First-principles data

Rh2NiAl3 (P2/m) by r2SCAN+rVV10 => conventional cell volume (Z = 1) 76.43 Å³
CaZn$_{2}$Sb$_{2}$ (P-3m1) by PBE+D3(BJ) => unit cell volume (5 atoms) 124.9 Å³